Calculated properties

orthorhombic calcium metaplumbate | an optimally tuned hybrid (PBE-based) | short-range HFX fraction α_SR (tuned) 19.5 % | mean-square spread of the Wannier orbital chosen for optimal tuning 1.09 Å²
Ga2TeSe2 in No. 109 | an optimally tuned hybrid (PBE-based) | short-range HFX fraction α_SR (tuned) 34.8 % | mean-square spread of the Wannier orbital chosen for optimal tuning 2.94 Å²